Formula  Symmetry  System  Theory  Remark  Result  experimental value
In₄CdSb₄S  R3m  -  DFT-PBEsol  -  atomic volume 32.8 Å³/atom  -
CdCu₂Ge₃S₈  P4̄  light: sun, lifetime: 1, gap: HSE06, bands: semilocal  AMSET (on r²SCAN's bands)  -  μn in the cell 115.2 cm² V⁻¹ s⁻¹; hole mobility μp in the solar cell 8.5 cm² V⁻¹ s⁻¹  -
RhCaTeO₆  P312  -  DFT-HSE06  -  maximum magnitude of the atomic-sphere moment μ(Rh) 0.55 Bohr magnetons; maximum magnitude of the atomic-sphere moment μ(O) 0.13 Bohr magnetons  -
Zr₂SrBaO₆  Imm2  -  DFT-PBEsol  -  formation energy from the elements -3.41 eV per atom  -
MoNd₂O₆  I4₁/acd  at 300 K  DFT-r2SCAN  -  a-axis lattice thermal conductivity of a single 100 nm grain 3.2 W/(m K); phonon thermal conductivity in the b direction inside one 100 nm grain 3.2 W/(m K); intragrain lattice thermal conductivity along c for a grain size of 100 nm 1.7 W/(m K)  -
Hf₅CN₄ (101̄1)  R3̄m  top layer half a plane of Hf, then N, Hf, N, Hf and C  DFT-r2SCAN  -  E_vac − EF 3.69 eV  -
M'-YTaO4  P2/c  -  r²SCAN+rVV10  -  highest AO figure of merit for longitudinal acoustic waves 1.03 10⁻¹⁵ s³/kg; maximum Brillouin figure of merit n⁷p²/(ρv) 76.0 10⁻⁹ m² s/kg; mean refractive index change per unit pressure 1.93 10⁻³ per GPa; largest stress-optical coefficient 4.33 per TPa  -
BaP  Pbca  at 600 K  r²SCAN+rVV10  -  lattice thermal conductivity along the a axis 1.5 W/(m K); κL along b 1.3 W/(m K); c-axis lattice thermal conductivity 0.79 W/(m K)  -
TaSr₂N₃  C2/c  at 600 K  DFT-r2SCAN  -  frequency at which the normalised accumulated lattice thermal conductivity reaches 50% 48 cm-1; frequency at which the normalised accumulated lattice thermal conductivity reaches 90% 230 cm-1  -
Cu₈Mg  I4/mmm  -  DFT-r2SCAN  -  formation energy from the elements -0.01 eV per atom  -
Mn5Ge  Cmmm  -  DFT-r2SCAN  the magnetic order is undecided  maximum local moment m_max 3.88 Bohr magnetons; spontaneous magnetization 0.00 T; magnitude of the spin polarisation P at the Fermi energy 0.00 %  -
Cs2TlLuF6  Fm-3m  -  DFT-r2SCAN  -  first-neighbor distance r(Lu–F) 2.13 angstrom; first-neighbor distance r(Tl–F) 2.66 angstrom; first-neighbor distance r(Cs–F) 3.39 angstrom  -
fluorite-type Sn₂Pt  Fm3̄m  -1.2% biaxial strain in the (110) plane  PET-OMAD-S (machine-learned potential)  -  lowest optical-branch frequency at the BZ center (negative for an imaginary mode) 124.1 cm-1  -
Fe₃N (triiron nitride)  P6̄m2  -  DFT-PBEsol  -  mass per unit volume 8.331 g/cm^3; ⟨dNN⟩ 2.052 angstrom; unit-cell edge length a 2.554 angstrom; unit cell dimension c 6.404 angstrom; mean radius of the first coordination shell around the iron site 2.313 angstrom  Fe3N (P6322): density = 7.36 g/cm³
ZnSnSb₁.₂₅P₀.₇₅  I4̄2d  statistically disordered mixed crystal  r²SCAN+rVV10  -  average first-neighbour Zn–Sb interatomic distance 2.62 angstrom; average first-neighbour Zn–P interatomic distance 2.41 angstrom; average first-neighbour Sn–Sb interatomic distance 2.79 angstrom; average first-neighbour Sn–P interatomic distance 2.57 angstrom  -
HgMg₂Te₃  Cc  at 300 K  r²SCAN+rVV10  -  lattice thermal conductivity along the a axis 1.2 W/(m K); κL along b 1.0 W/(m K); c-axis lattice thermal conductivity 1.2 W/(m K)  -